Computed values

formula, symmetry, system, functional, remark, result
Sr3Sc2TeO9, P-3m1, free holes, r2SCAN + spin-orbit coupling, -, (PF/τ)_max (300 K) 21 ×10¹⁰ W/(m K² s); (PF/τ)_max (600 K) 44 ×10¹⁰ W/(m K² s); (PF/τ)_max (900 K) 57 ×10¹⁰ W/(m K² s)
Sr3Bi2Se6, R-3m, -, rVV10, -, lowest zone-center optical phonon frequency (negative if imaginary) 24.02 cm⁻¹
AgCuGa2O4, P-6m2, "Ag–Cu exchange defect, charge: 0", DFT (r2SCAN), -, close anti-site pair energy 0.31 eV
ZnAlAsS, R3m, N on S's site, hybrid DFT (HSE06), -, (0/-) charge transition level above the VBM 0.08 eV; (0/-) charge transition level below the CBM 2.19 eV
Li2IrSi3, P63/mmc, -, DFT (r2SCAN), -, shear modulus 77.4 GPa; elastic modulus 192 GPa; Poisson ratio 0.24; mass density 5.70 g/cc; inverse volume compressibility 121 GPa; universal anisotropy 0.21
BaSrPtO4, I4mm, -, DFT (r2SCAN), -, C11 282 GPa; C12 56.6 GPa; C13 61.6 GPa; C33 237 GPa; C44 45.1 GPa; C66 52.3 GPa
La2S3, Pnma, -, r2SCAN+rVV10, -, root-mean-square displacement of La along one axis at 0 K 0.035 Å; root-mean-square displacement of S along one axis at 0 K 0.052 Å
Sb2S3, C2/m, "tellurium substitutional on antimony, 4i site at (0.01, 0, 0.29), under the growth conditions most favorable for the defect", r2SCAN+rVV10 with HSE06 band edges, -, defect formation energy of the +1 charge state for EF at the valence band edge -0.14 eV; defect formation energy of the -1 charge state for EF at the valence band edge 1.86 eV; defect formation energy of the -2 charge state for EF at the valence band edge 3.23 eV; defect formation energy of the -3 charge state for EF at the valence band edge 4.35 eV
Mg3RuPd2Ga3, P-62m, -, DFT (r2SCAN), -, shear modulus 42.3 GPa; elastic modulus 112 GPa; Poisson ratio 0.32; mass density 6.84 g/cc; inverse volume compressibility 103 GPa; universal anisotropy 0.26
BaLa4Ag5, P4/mmm, -, DFT (r2SCAN), -, Vzz(Ba) -7.58 ×10²¹ V/m²; Ba-site field-gradient asymmetry parameter 0.00; magnitude of e²qQ/h at the Ba site 43.2 MHz; Ba NQR frequency ν_NQR (highest line) 21.6 MHz
Cu2GaAlTe4, I-4, "Co on Cu's site, site 2c at 0 0.5 0.25", hybrid DFT (HSE06), -, (+/0) charge transition level above the VBM 0.47 eV; (+/0) charge transition level below the CBM 1.12 eV
LaYNiIr, Amm2, -, DFT (r2SCAN), -, bare intraband plasma frequency ħω_p 3.99 eV; lowest bare plasma energy over all polarisations 3.69 eV; lowest plasmon energy ħω_pl 10.76 eV; solar absorptivity of the opaque material 42 %; fraction of daylight transmitted by a 10-nm-thick film 19 %; spectral width of the indefinite-permittivity range 0.00 eV
BaPt2InSn, P2_1/m, -, DFT (r2SCAN), -, Fermi-level density of states 0.57 per eV per atom
Ba3IrPt, R-3m, -, r2SCAN+rVV10, -, inverse volume compressibility 17.3 GPa
CaIrO3, P6322, -, DFT (r2SCAN), -, Vzz(Ca) -0.68 ×10²¹ V/m²; Ca-site field-gradient asymmetry parameter 0.00; magnitude of e²qQ/h at the Ca site 0.667 MHz; Ca NQR frequency ν_NQR (highest line) 0.143 MHz; Vzz(O) -10.6 ×10²¹ V/m²; O-site field-gradient asymmetry parameter 0.07
ordered Mg0.75Cd0.25Te, P-43m, -, r2SCAN+rVV10, -, K0 40 GPa
CaRu2Al9, P6/mmm, -, DFT (r2SCAN), -, orbital-resolved DOS at EF for Ca 3d (eV⁻¹ per Ca atom) 0.22; orbital-resolved DOS at EF for Ru 4d (eV⁻¹ per Ru atom) 0.48; orbital-resolved DOS at EF for Al 3p (eV⁻¹ per Al atom) 0.14
LaRhSi2, R-3m, -, DFT (r2SCAN), -, ΔHf -0.97 eV atom⁻¹
Mg2RhIr5B2, P4/mbm, -, DFT (r2SCAN), -, absolute value of the spin moment μS at the Rh site (SOC included) 0.54 Bohr magnetons
MgCuSb, P6_3mc, "(10-10) slab, 7.5 Å thin film", MS0, -, electronic density of states near the Fermi level (within about 0.2 eV) 0.237 states/eV per atom
ordered Ba0.25Sr0.5Ca0.25Se, P2/m, -, PET-MAD-S 1.6+D3(BJ) (machine-learned potential), -, "lowest zone-center optical phonon frequency (negative if imaginary) 65.78 cm⁻¹; κl,avg (300 K) 4.862 W/mK; κl,avg (300 K, no isotope scattering) 4.945 W/mK"
K6CdO4, P63mc, -, DFT (r2SCAN), -, K0 39 GPa
Rb2Li2SnO4, C2/m, -, DFT (r2SCAN), -, ΔHf -1.83 eV atom⁻¹
Sr2Pd3AlSi4, P-4m2, -, DFT (r2SCAN), -, absorptive part of the interband relative permittivity at 3 eV 9.2; absorptive part of the interband relative permittivity at 5 eV 6.9
LaCuPb, P6_3/mmc, -, DFT (r2SCAN), -, magnitude of e²qQ/h at the Cu site 29.8 MHz; Cu NQR frequency ν_NQR (highest line) 14.9 MHz; Vzz(Pb) -6.90 ×10²¹ V/m²; Pb-site field-gradient asymmetry parameter 0.00
LaCu3Si, I4mm, -, DFT (r2SCAN), -, computed electronic band gap 0.00 eV
LaZn3Al, I4mm, "(100) slab, 8.6 Å thin film", SevenNet-l3i5 (machine-learned potential), -, surface formation energy 0.86 J m-2
Y2Si2O7, P2_1/m, "carbon substitutional on oxygen, Wyckoff 2e, fractional coordinates (0.99, 0.25, 0.34), defect formation energy minimized over allowed chemical potentials", r2SCAN with HSE06 band edges, further charges may be stable, defect formation energy of the +4 charge state for EF at the valence band edge -6.42 eV; defect formation energy of the +3 charge state for EF at the valence band edge -3.52 eV; defect formation energy of the +2 charge state for EF at the valence band edge -1.10 eV; defect formation energy of the +1 charge state for EF at the valence band edge 2.12 eV; defect formation energy of the 0 charge state for EF at the valence band edge 4.43 eV; defect formation energy of the -1 charge state for EF at the valence band edge 7.92 eV
KHgSb, P6_3/mmc, -, r2SCAN+rVV10, -, reflectivity at 450 nm 45 %; reflectivity at 550 nm 44 %; reflectivity at 633 nm 34 %; reflectivity at 650 nm 33 %
1L MoTe2 in contact with Ti3C2Cl2, -, -, r2SCAN+rVV10, -, work of separation without relaxation 0.263 J m-2; interface distance d 3.633 Å; WF of the contact 4.512 eV; vacuum level (VL) shift due to the added sheet 0.077 eV
ordered Mg0.2Hg0.8Se, I-4m2, "(101) slab, Hg-terminated, with Se and Hg beneath and, on the other side, Se-terminated, with Hg, Se and Mg beneath", r2SCAN+rVV10, -, mean surface energy γ 0.41 J m-2; average isotropic surface stress (positive = tensile) 0.2 N/m
RbK2AlSb2, Ibam, -, r2SCAN+rVV10, -, ΔHf -0.55 eV atom⁻¹